Computed values

Formula; Symmetry; Theory; Remark; Energy of mixing from AlN and AlP in the P63mc structure [meV/atom]
Al6P5N; P31m; optB88-vdW; doubtful: it includes the strain energy of another functional's geometry; 83.23